DFT results

tetragonal Y₂Pt₄Ga₃Sn (P4̄m2) by r2SCAN -> bare Drude plasma energy 4.29 eV, smallest principal Drude plasma energy ħω_p 3.46 eV, position of the lowest plasmon resonance 14.33 eV, localised surface plasmon Q factor (−ε1/ε2) for 633 nm light 0.24, solar absorptivity of the opaque material 41 %, luminous transmittance T_lum for a 10 nm thin film 32 %